{"formula": "C14H24Cl12MnN8Nb6", "sg": "Fm-3m", "xc": "r2SCAN + SOC", "orbital moment of Mn for a-axis magnetisation [μB]": -0.003}
{"formula": "AgGeF5", "sg": "C2/c", "case": "electrons", "xc": "r2SCAN + SOC", "thermoelectric power (TEP) at 600 K with doping of 1e+18 per cubic centimetre [uV/K]": -507, "thermoelectric power (TEP) at 600 K with doping of 1e+19 per cubic centimetre [uV/K]": -311, "thermoelectric power (TEP) at 600 K with doping of 1e+20 per cubic centimetre [uV/K]": -134}